Q: What does r2SCAN+U give for åkermanite-type Sr₂CoSi₂O₇ (T = 300 K)?
A: The cubic anharmonic force as a percentage of the harmonic force at classical thermal displacements is 14, the percent of heat-carrying phonon scattering due to four-phonon processes is 11 and the coherence contribution to lattice thermal conductivity in percent is 18.

Q: What does r2SCAN+U give for SrLaNiRuO₆ (space group Pc, #7) (T = 600 K)?
A: The cubic anharmonic force as a percentage of the harmonic force at classical thermal displacements is 22, the percent of heat-carrying phonon scattering due to four-phonon processes is 11 and the coherence contribution to lattice thermal conductivity in percent is 26.

Q: What does r2SCAN give for La₂MnZrS₆ (space group P2₁/c, #14) (T = 600 K)?
A: The cubic anharmonic force as a percentage of the harmonic force at classical thermal displacements is 26, the percent of heat-carrying phonon scattering due to four-phonon processes is 17 and the coherence contribution to lattice thermal conductivity in percent is 38.

Q: What does r2SCAN give for TeO₃ (space group Pnna, #52) (T = 600 K)?
A: The cubic anharmonic force as a percentage of the harmonic force at classical thermal displacements is 18, the percent of heat-carrying phonon scattering due to four-phonon processes is 12 and the coherence contribution to lattice thermal conductivity in percent is 4.

Task: estimate the r2SCAN+rVV10 result for GeAsS (space group Pnna) (at 300 K).
Answer: cubic anharmonic force as a percentage of the harmonic force at classical thermal displacements 15, percent of heat-carrying phonon scattering due to four-phonon processes 9 and coherence contribution to lattice thermal conductivity in percent 2

Q: What does r2SCAN+U give for NiSn(BO₃)₂ (space group R3̄, #148) (T = 300 K)?
A: The cubic anharmonic force as a percentage of the harmonic force at classical thermal displacements is 12, the percent of heat-carrying phonon scattering due to four-phonon processes is 3 and the coherence contribution to lattice thermal conductivity in percent is 1.

Q: What does r2SCAN give for MgBeSn₂P₄ (space group I4̄, #82) (T = 600 K)?
A: The cubic anharmonic force as a percentage of the harmonic force at classical thermal displacements is 24, the percent of heat-carrying phonon scattering due to four-phonon processes is 13 and the coherence contribution to lattice thermal conductivity in percent is 1.

Q: What does r2SCAN give for LaGaOSe₂ (space group Pca2₁, #29) (T = 300 K)?
A: The cubic anharmonic force as a percentage of the harmonic force at classical thermal displacements is 17, the percent of heat-carrying phonon scattering due to four-phonon processes is 6 and the coherence contribution to lattice thermal conductivity in percent is 4.

Task: estimate the r2SCAN result for MoO3 (space group Pna21) (at 600 K).
Answer: cubic anharmonic force as a percentage of the harmonic force at classical thermal displacements 19, percent of heat-carrying phonon scattering due to four-phonon processes 19 and coherence contribution to lattice thermal conductivity in percent 27

Task: estimate the r2SCAN+U result for Sr₃Fe₂O₄Cl₂ (space group I4/mmm, #139) (T = 300 K).
Answer: cubic anharmonic force as a percentage of the harmonic force at classical thermal displacements 17, percent of heat-carrying phonon scattering due to four-phonon processes 9 and coherence contribution to lattice thermal conductivity in percent 9

Q: What does r2SCAN give for Y₂MnScS₆ (space group P2₁/c, #14) (T = 600 K)?
A: The cubic anharmonic force as a percentage of the harmonic force at classical thermal displacements is 25, the percent of heat-carrying phonon scattering due to four-phonon processes is 20 and the coherence contribution to lattice thermal conductivity in percent is 35.

Task: estimate the r2SCAN+rVV10 result for HfNBr (space group Pmmn, #59) (T = 300 K).
Answer: cubic anharmonic force as a percentage of the harmonic force at classical thermal displacements 13, percent of heat-carrying phonon scattering due to four-phonon processes 17 and coherence contribution to lattice thermal conductivity in percent 1

Q: What does r2SCAN+rVV10 give for GaAlSe3 (space group Cc) (at 600 K)?
A: The cubic anharmonic force as a percentage of the harmonic force at classical thermal displacements is 25, the percent of heat-carrying phonon scattering due to four-phonon processes is 14 and the coherence contribution to lattice thermal conductivity in percent is 4.

Q: What does r2SCAN+rVV10 give for PbFCl-type BaHBr (T = 600 K)?
A: The cubic anharmonic force as a percentage of the harmonic force at classical thermal displacements is 29, the percent of heat-carrying phonon scattering due to four-phonon processes is 26 and the coherence contribution to lattice thermal conductivity in percent is 11.

Task: estimate the r2SCAN+U result for BiMgCo3O8 (space group R-3m) (at 300 K).
Answer: cubic anharmonic force as a percentage of the harmonic force at classical thermal displacements 13, percent of heat-carrying phonon scattering due to four-phonon processes 3 and coherence contribution to lattice thermal conductivity in percent 1

Q: What does r2SCAN give for PdPt₄S₈ (space group R3̄m, #166) (T = 600 K)?
A: The cubic anharmonic force as a percentage of the harmonic force at classical thermal displacements is 22, the percent of heat-carrying phonon scattering due to four-phonon processes is 26 and the coherence contribution to lattice thermal conductivity in percent is 24.

Task: estimate the r2SCAN result for PdGeF₆ (space group P3̄1c, #163) (T = 300 K).
Answer: cubic anharmonic force as a percentage of the harmonic force at classical thermal displacements 17, percent of heat-carrying phonon scattering due to four-phonon processes 13 and coherence contribution to lattice thermal conductivity in percent 5

Task: estimate the r2SCAN result for lacroixite (NaAl(PO₄)F) (T = 600 K).
Answer: cubic anharmonic force as a percentage of the harmonic force at classical thermal displacements 18, percent of heat-carrying phonon scattering due to four-phonon processes 22 and coherence contribution to lattice thermal conductivity in percent 28

Task: estimate the r2SCAN+U result for Sr₂NiMoO₆ (space group I4/m, #87) (T = 300 K).
Answer: cubic anharmonic force as a percentage of the harmonic force at classical thermal displacements 15, percent of heat-carrying phonon scattering due to four-phonon processes 18 and coherence contribution to lattice thermal conductivity in percent 16

Task: estimate the r2SCAN result for HfAuGa (space group F4̄3m, #216) (T = 600 K).
Answer: cubic anharmonic force as a percentage of the harmonic force at classical thermal displacements 20, percent of heat-carrying phonon scattering due to four-phonon processes 9 and coherence contribution to lattice thermal conductivity in percent 1

Task: estimate the r2SCAN result for NaNbO₃ (space group R3c, #161) (T = 600 K).
Answer: cubic anharmonic force as a percentage of the harmonic force at classical thermal displacements 22, percent of heat-carrying phonon scattering due to four-phonon processes 20 and coherence contribution to lattice thermal conductivity in percent 38

Task: estimate the r2SCAN result for Ti₆O (space group P3̄1c, #163) (T = 300 K).
Answer: cubic anharmonic force as a percentage of the harmonic force at classical thermal displacements 14, percent of heat-carrying phonon scattering due to four-phonon processes 2 and coherence contribution to lattice thermal conductivity in percent 3

Q: What does r2SCAN+U give for α-Co₂P₂O₇ (space group P2₁/c, #14) (T = 600 K)?
A: The cubic anharmonic force as a percentage of the harmonic force at classical thermal displacements is 18, the percent of heat-carrying phonon scattering due to four-phonon processes is 17 and the coherence contribution to lattice thermal conductivity in percent is 38.

Q: What does r2SCAN give for Sr₂SnSe₃F₂ (space group Pnma, #62) (T = 300 K)?
A: The cubic anharmonic force as a percentage of the harmonic force at classical thermal displacements is 20, the percent of heat-carrying phonon scattering due to four-phonon processes is 14 and the coherence contribution to lattice thermal conductivity in percent is 24.

Q: What does r2SCAN+U give for BaCoP₂O₇ (space group P1̄, #2) (T = 600 K)?
A: The cubic anharmonic force as a percentage of the harmonic force at classical thermal displacements is 19, the percent of heat-carrying phonon scattering due to four-phonon processes is 24 and the coherence contribution to lattice thermal conductivity in percent is 34.

Q: What does r2SCAN give for Ba₄Ta₂WO₁₂ (space group R3m, #160) (T = 300 K)?
A: The cubic anharmonic force as a percentage of the harmonic force at classical thermal displacements is 16, the percent of heat-carrying phonon scattering due to four-phonon processes is 7 and the coherence contribution to lattice thermal conductivity in percent is 17.

Task: estimate the r2SCAN result for AgZn₂MnSe₄ (space group I4̄2m, #121) (T = 300 K).
Answer: cubic anharmonic force as a percentage of the harmonic force at classical thermal displacements 26, percent of heat-carrying phonon scattering due to four-phonon processes 22 and coherence contribution to lattice thermal conductivity in percent 3

Q: What does r2SCAN give for calcium ferrite-type CaAl₂O₄ (space group Pnma, #62) (T = 300 K)?
A: The cubic anharmonic force as a percentage of the harmonic force at classical thermal displacements is 11, the percent of heat-carrying phonon scattering due to four-phonon processes is 3 and the coherence contribution to lattice thermal conductivity in percent is 5.

Task: estimate the r2SCAN result for KBO2 (space group R-3c) (at 300 K).
Answer: cubic anharmonic force as a percentage of the harmonic force at classical thermal displacements 15

Q: What does r2SCAN+rVV10 give for CdIn₂GeAs₄ (space group I4̄2m, #121) (T = 300 K)?
A: The cubic anharmonic force as a percentage of the harmonic force at classical thermal displacements is 18, the percent of heat-carrying phonon scattering due to four-phonon processes is 16 and the coherence contribution to lattice thermal conductivity in percent is 1.

Task: estimate the r2SCAN result for Mg₆ZrO₈ (space group Fm3̄m, #225) (T = 300 K).
Answer: cubic anharmonic force as a percentage of the harmonic force at classical thermal displacements 14, percent of heat-carrying phonon scattering due to four-phonon processes 6 and coherence contribution to lattice thermal conductivity in percent 8

Task: estimate the r2SCAN result for hexagonal Dy₂O₃ (T = 600 K).
Answer: cubic anharmonic force as a percentage of the harmonic force at classical thermal displacements 21, percent of heat-carrying phonon scattering due to four-phonon processes 22 and coherence contribution to lattice thermal conductivity in percent 15